Compound	Space group	Functional	Remark	Frequency of the highest optical mode at Γ with LO–TO splitting [cm-1]
tetragonal rutile SnO₂	-	r2SCAN0	-	808
delafossite CuFeO2	R-3m	optB86b-vdW	the same as without the splitting, since it is a metal in optB86b-vdW	672